{"formula": "Sb2O2S", "sg": "P21/m, No. 11", "xc": "rVV10", "volume of the conventional unit cell (Z = 2) [Å³]": 212.3}
{"formula": "Mg8B5N10I", "sg": "Imma", "xc": "r²SCAN", "volume of the conventional unit cell (Z = 4) [Å³]": 1413}
{"formula": "RuBiFe2O6", "sg": "R3, No. 146", "xc": "GGA-PBEsol", "remark": "doubtful", "volume of the conventional unit cell (hexagonal axes) [Å³]": 338.7, "number of atoms in the cell": 30}
{"formula": "TaIr2Ni", "sg": "P4/mmm, No. 123", "xc": "DFT-LDA", "volume of the conventional unit cell (4 atoms) [Å³]": 54.81}
{"formula": "Fe2CoPtNi4", "sg": "Pmm2", "xc": "MACE-MPA-0 (machine-learned potential)", "volume of the conventional unit cell [Å³]": 95.13, "number of formula units Z": 1, "volume per atom [Å³]": 11.89}
{"formula": "wurtzite AlN", "sg": "P63mc, No. 186", "xc": "GGA-PBEsol", "volume of the conventional unit cell (Z = 2) [Å³]": 41.92, "volume per atom [Å³]": 10.48}
{"formula": "CsCePo2", "sg": "R-3m, No. 166", "xc": "r²SCAN+rVV10", "volume of the conventional unit cell (hexagonal axes) [Å³]": 535.2, "number of formula units Z": 3}
{"formula": "BaCu2S2", "sg": "P42/m", "xc": "r²SCAN", "volume of the conventional unit cell (Z = 2) [Å³]": 248.8}